Calculated properties

compound  symmetry  system  functional  remark  result
Pd₃Cu₂In  P6̄m2, #187  -  PBEsol  -  density of states N(E) averaged over approximately E_F ± 0.2 eV 0.997 states/eV per atom; Hill-averaged shear modulus G_H 41.50 GPa; Hill Young's modulus E_H 113.8 GPa; C11 195.1 GPa; C12 128.2 GPa; C13 110.9 GPa
Y₄PTeSe₂  P2/m, #10  -  r²SCAN+rVV10  -  visible light transmission (VLT) through a 10 nm film 69 %; width of the hyperbolic frequency range 0.50 eV; avg. Im ε_inter for λ from 800 to 2500 nm 14
InAl₂Se₃  C2/m, #12  -  r²SCAN+D3(BJ)  -  calculated E_g 1.83 eV
chalcopyrite AgGaS2  I-42d  +3% biaxial strain in the (110) plane  r2SCAN  -  lowest zone-center optical phonon frequency (negative if imaginary) 34.73 cm⁻¹
SrPdP  P63/mmc  -  PET-OMAD-S (machine-learned potential)  -  lowest zone-center optical phonon frequency (negative if imaginary) 72.87 cm⁻¹
KNiRhS₃  P2₁/m, #11  -  r2SCAN  -  hole effective mass along the b axis 0.70 m₀; [101] hole mass 4.3 m₀
Na₂PtO₂(001) deposited on SnS₂(0001)  -  -  r²SCAN+rVV10  -  ideal work of separation (W_sep) 0.613 J/m²; smallest cross-interface atomic separation 2.85 Å; interface dipole -2.34 eV
amorphous SiO₂-CaO (molar ratio 59.2:40.8)  -  -  r²SCAN+rVV10  a learned potential made the glass; this method failed its lab check; its conductivities tend to be low  Allen-Feldman thermal conductivity at room temperature 0.836 W/(m·K); thermal diffusivity coefficient at room temperature 0.423 mm²/s
Mg₃WN₄  Pmn2₁, #31  -  r2SCAN  -  calculated E_g 4.11 eV
V6MoRu  Amm2  -  r2SCAN  -  reflectance at 450 nm 57 %; reflectance at 550 nm 61 %; reflectance at 633 nm 62 %; reflectance at 650 nm 63 %
Ba2LaAgF8  I4/mmm  (112) surface  r2SCAN  -  surface energy 0.35 J/m²
TiTa3Mn2  P4/mmm  -  r2SCAN  -  average atomic basin volume of titanium from Bader analysis 11.3 Å³; average atomic basin volume of tantalum from Bader analysis 17.3 Å³; average atomic basin volume of manganese from Bader analysis 14.0 Å³
Cd5Hg3S8  P3m1  +1.6% biaxial strain in the (11-20) plane  r2SCAN  -  lattice strain perpendicular to the (112̄0) planes -1.796 %
La₃CSb  Pm3̄m, #221  -  r²SCAN+rVV10  -  imaginary part of the dielectric constant due to interband transitions at 3 eV 9.2; imaginary part of the dielectric constant due to interband transitions at 5 eV 9.2
Pt₄CuAl₃  I4/mmm, #139  -  r2SCAN  -  density of states at the Fermi level 0.19 per eV per atom
Ca₁₂Ag₆Al  Im3̄, #204  -  r2SCAN  -  imaginary part of the dielectric constant due to interband transitions at 3 eV 3.8; imaginary part of the dielectric constant due to interband transitions at 5 eV 2.6